Simulation summary

[r2SCAN+U] KMn3FeO8 (Cm): V/N = 11 Å³/atom
[r2SCAN] Zr4Si4As2SeS (P4mm): V/N = 18 Å³/atom